Computed values

When mobile holes (h⁺) in LaOS (space group Cmce) is calculated with r2SCAN + spin-orbit coupling, the thermopower at 600 K for a doping level of 1e+18 cm⁻³ is 621 μV K⁻¹, the thermopower at 600 K for a doping level of 1e+19 cm⁻³ is 423 μV K⁻¹, the thermopower at 600 K for a doping level of 1e+20 cm⁻³ is 225 μV K⁻¹ and the thermopower at 600 K for a doping level of 1e+21 cm⁻³ is 52 μV K⁻¹.
When electrons as charge carriers in NdAuGe (space group P6_3mc) is calculated with r2SCAN + spin-orbit coupling (remark: The undoped crystal's own electrons and holes change the coefficient by 10 μV/K or more up to 10²¹ per cm³ at 300 K, up to 10²¹ at 600 K and up to 10²¹ at 900 K, and the second set's often at heavier doping and lower temperature too. Those values hang on the overlap, and on giving electrons and holes the same relaxation time. r2SCAN can close a real gap), the thermopower at 600 K for a doping level of 1e+18 cm⁻³ is -13 μV K⁻¹, the thermopower at 600 K for a doping level of 1e+19 cm⁻³ is -13 μV K⁻¹, the thermopower at 600 K for a doping level of 1e+20 cm⁻³ is -14 μV K⁻¹ and the thermopower at 600 K for a doping level of 1e+21 cm⁻³ is -24 μV K⁻¹.
We ran HSE06 + spin-orbit coupling on holes in ZnGa2Te4 (space group P-42m) and found that its thermopower at 600 K for a doping level of 1e+18 cm⁻³ is 580 μV K⁻¹, its thermopower at 600 K for a doping level of 1e+19 cm⁻³ is 384 μV K⁻¹, its thermopower at 600 K for a doping level of 1e+20 cm⁻³ is 201 μV K⁻¹ and its thermopower at 600 K for a doping level of 1e+21 cm⁻³ is 75 μV K⁻¹.
We ran r2SCAN + spin-orbit coupling on mobile holes (h⁺) in HgGa4Sb4Te (space group R3m) (remark: The undoped crystal's own electrons and holes change the coefficient by 10 μV/K or more up to 10¹⁸ per cm³ at 300 K, up to 10¹⁹ at 600 K and up to 10¹⁹ at 900 K, and the second set's often at heavier doping and lower temperature too. Those values, of which some even have their sign reversed, hang on the gap, and on giving electrons and holes the same relaxation time. r2SCAN can close a real gap. HSE06 gives these bands a gap of 0.34 eV) and found that its thermopower at 600 K for a doping level of 1e+18 cm⁻³ is -62 μV K⁻¹, its thermopower at 600 K for a doping level of 1e+19 cm⁻³ is 168 μV K⁻¹ and its thermopower at 600 K for a doping level of 1e+20 cm⁻³ is 113 μV K⁻¹.
When mobile holes (h⁺) in Ba2AuAs (space group Fm-3m) is calculated with HSE06 + spin-orbit coupling, the thermopower at 600 K for a doping level of 1e+18 cm⁻³ is 645 μV K⁻¹, the thermopower at 600 K for a doping level of 1e+19 cm⁻³ is 450 μV K⁻¹, the thermopower at 600 K for a doping level of 1e+20 cm⁻³ is 261 μV K⁻¹ and the thermopower at 600 K for a doping level of 1e+21 cm⁻³ is 117 μV K⁻¹.
We ran r2SCAN + spin-orbit coupling on mobile holes (h⁺) in SrAu2O4 (space group I4_1/a) and found that its thermopower at 600 K for a doping level of 1e+18 cm⁻³ is 822 μV K⁻¹, its thermopower at 600 K for a doping level of 1e+19 cm⁻³ is 624 μV K⁻¹, its thermopower at 600 K for a doping level of 1e+20 cm⁻³ is 427 μV K⁻¹ and its thermopower at 600 K for a doping level of 1e+21 cm⁻³ is 240 μV K⁻¹.
When electrons in Ba6Te2Se3S (space group C2/m) is calculated with HSE06 + spin-orbit coupling, the thermopower at 600 K for a doping level of 1e+18 cm⁻³ is -582 μV K⁻¹, the thermopower at 600 K for a doping level of 1e+19 cm⁻³ is -385 μV K⁻¹, the thermopower at 600 K for a doping level of 1e+20 cm⁻³ is -196 μV K⁻¹ and the thermopower at 600 K for a doping level of 1e+21 cm⁻³ is -58 μV K⁻¹.
We ran HSE06 + spin-orbit coupling on electrons as charge carriers in SiAsS3 (space group C2/m) and found that its thermopower at 600 K for a doping level of 1e+18 cm⁻³ is -660 μV K⁻¹, its thermopower at 600 K for a doping level of 1e+19 cm⁻³ is -463 μV K⁻¹, its thermopower at 600 K for a doping level of 1e+20 cm⁻³ is -271 μV K⁻¹ and its thermopower at 600 K for a doping level of 1e+21 cm⁻³ is -115 μV K⁻¹.
When holes in chalcopyrite GaAlAs2 (space group I-42d) is calculated with r2SCAN + spin-orbit coupling, the thermopower at 600 K for a doping level of 1e+18 cm⁻³ is 581 μV K⁻¹, the thermopower at 600 K for a doping level of 1e+19 cm⁻³ is 385 μV K⁻¹, the thermopower at 600 K for a doping level of 1e+20 cm⁻³ is 204 μV K⁻¹ and the thermopower at 600 K for a doping level of 1e+21 cm⁻³ is 87 μV K⁻¹.
When electrons as charge carriers in MgHgTe2 (space group Pmn2_1) is calculated with r2SCAN + spin-orbit coupling, the thermopower at 600 K for a doping level of 1e+18 cm⁻³ is -310 μV K⁻¹, the thermopower at 600 K for a doping level of 1e+19 cm⁻³ is -138 μV K⁻¹ and the thermopower at 600 K for a doping level of 1e+20 cm⁻³ is -51 μV K⁻¹.
We ran HSE06 + spin-orbit coupling on mobile holes (h⁺) in Y2VO4(PO4) (space group I-4m2) and found that its thermopower at 600 K for a doping level of 1e+18 cm⁻³ is 811 μV K⁻¹, its thermopower at 600 K for a doping level of 1e+19 cm⁻³ is 613 μV K⁻¹, its thermopower at 600 K for a doping level of 1e+20 cm⁻³ is 416 μV K⁻¹ and its thermopower at 600 K for a doping level of 1e+21 cm⁻³ is 226 μV K⁻¹.
We ran HSE06 + spin-orbit coupling on electrons in ZrSiSe (space group P4/nmm) and found that its thermopower at 600 K for a doping level of 1e+18 cm⁻³ is 14 μV K⁻¹, its thermopower at 600 K for a doping level of 1e+19 cm⁻³ is 11 μV K⁻¹ and its thermopower at 600 K for a doping level of 1e+21 cm⁻³ is -59 μV K⁻¹.